First-principles data

DFT-r2SCAN gives rhombohedral AgCuPd2 (space group R3m) an average interband ε₂ between 800 and 2500 nm of 25.
DFT-r2SCAN gives Tc3Ru (space group P63/mmc) an average interband ε₂ between 800 and 2500 nm of 51.
r2SCAN+rVV10 predicts that monoclinic AsS2Se3Sn6 (space group C2/m) has an average interband ε₂ between 800 and 2500 nm of 14.
DFT-r2SCAN predicts that orthorhombic NbRu6Y5 (space group Immm) has an average interband ε₂ between 800 and 2500 nm of 19.
DFT-r2SCAN predicts that Er2Al3Si2 (space group C2/m) has an average interband ε₂ between 800 and 2500 nm of 32.
DFT-r2SCAN gives Pd3AuBi (space group P21/m) an average interband ε₂ between 800 and 2500 nm of 45.
DFT-r2SCAN predicts that orthorhombic B3CoMo3 (space group Cmcm) has an average interband ε₂ between 800 and 2500 nm of 55.
DFT-r2SCAN gives tetragonal Cu4GaLa2Si3 (space group P-4m2) an average interband ε₂ between 800 and 2500 nm of 23.
DFT-r2SCAN gives tetragonal Ba2Ge3PdZn4 (space group P-4m2) an average interband ε₂ between 800 and 2500 nm of 21.
DFT-r2SCAN predicts that rhombohedral C3HfNZr3 (space group R3m) has an average interband ε₂ between 800 and 2500 nm of 14.
DFT-r2SCAN gives Y5Ga2B8 (space group P4/mbm) an average interband ε₂ between 800 and 2500 nm of 28.
DFT-r2SCAN predicts that orthorhombic Al2Pt2RhSnY3 (space group Amm2) has an average interband ε₂ between 800 and 2500 nm of 26.